Computed values

triclinic TiLi2Cs2O4 (P-1) by DFT-r2SCAN => Cs 5p orbital occupancy per atom 5.9, centroid of the occupied Cs 5p PDOS (E_VBM = 0) -7.19 eV, Ti 3d orbital occupancy per atom 2.2, centroid of the occupied Ti 3d PDOS (E_VBM = 0) -1.88 eV, O 2p orbital occupancy per atom 5.2, centroid of the occupied O 2p PDOS (E_VBM = 0) -1.25 eV
tetragonal Ag4MgSc3 (P4/mmm) by DFT-PBEsol => K0 86 GPa
Li3MnAl2O6 (P-1) by DFT-HSE06 => largest magnitude of the magnetisation integrated over one Mn-centred atomic sphere 3.25 μB
triclinic WMnSrO6 (P-1) by r2SCAN+U => theoretical density 5.59 g/cm³, decomposition energy (negative if stable) 54 meV per atom
rhombohedral SmLiSe2 (R-3m) by MVS => N(E) within ~0.4 eV of EF 0.829 states/eV per atom, degree of spin polarisation around EF 87.41 %, largest on-site spin moment 5.033 μB
orthorhombic SnZnP14 (Pnma) by DFT-r2SCAN => 44 component of the elastic stiffness tensor in Voigt notation 24.0 GPa, 55 component of the elastic stiffness tensor in Voigt notation 17.3 GPa, 66 component of the elastic stiffness tensor in Voigt notation 10.4 GPa
orthorhombic perovskite RhNdO3 by DFT-r2SCAN => Vzz at the Rh nucleus -3.21 ×10²¹ V/m², EFG asymmetry parameter η at the Rh site 0.66
orthorhombic Cs2Te5 (Cmcm), holes in the valence band by HSE06+SOC => peak τ-scaled power factor σS²/τ at room temperature 8.1 ×10¹⁰ W/(m K² s), peak τ-scaled power factor σS²/τ at 600 K 17 ×10¹⁰ W/(m K² s), peak τ-scaled power factor σS²/τ at 900 K 24 ×10¹⁰ W/(m K² s)
Y5RuIr2 (Pbam) by DFT-r2SCAN => absorptive part of the interband relative permittivity at 0.5 eV 47, absorptive part of the interband relative permittivity at 0.75 eV 43, absorptive part of the interband relative permittivity at 1 eV 35, absorptive part of the interband relative permittivity at 1.25 eV 29, absorptive part of the interband relative permittivity at 1.5 eV 23, absorptive part of the interband relative permittivity at 2 eV 21
monoclinic PdCoAs4 (P2/m) by DFT-r2SCAN => shear modulus 73.4 GPa, Young's modulus of elasticity 185 GPa, lateral contraction ratio ν 0.26, theoretical density 7.55 g/cm³, modulus of hydrostatic compression 128 GPa, universal anisotropic index 1.4
monoclinic C4H10ClNO2 (P2_1/c) by r2SCAN+rVV10 => minimum hydrogen–nitrogen bond distance d_min 1.03 Å, minimum carbon–hydrogen bond distance d_min 1.09 Å, minimum carbon–oxygen bond distance d_min 1.21 Å, minimum hydrogen–chlorine bond distance d_min 2.14 Å
argyrodite Ag7PS6, nitrogen at the sulfur position (N_S), 12b lattice site, (x, y, z) = (0.11, 0.62, 0.12), growth limit where this defect forms most easily by r2SCAN with HSE06 band edges => formation energy with the Fermi level at midgap 2.30 eV
tetragonal Cd2Ba2As2O (I4/mmm), in the Ba2Mg2As2O lattice by DFT (LDA) => N(E) within ~0.2 eV of EF 0.053 states/eV per atom
monoclinic W3Ca2O8 (Cm) by r2SCAN+U, at 0 K, by one route => spontaneous polarisation 48.8 μC/cm2
trigonal ZrHf2SeTe5 (P3m1), pressurized to 2 GPa by rVV10 (remark: without LO-TO splitting) => highest-frequency Γ mode without LO–TO splitting 221 cm⁻¹
γ-InSe, nitrogen at the selenium position (N_Se), 3a site at x = 0, y = 0, z = 0.28, growth conditions giving the lowest defect formation energy by r2SCAN+rVV10 with HSE06 band edges => formation energy with the Fermi level at midgap 2.31 eV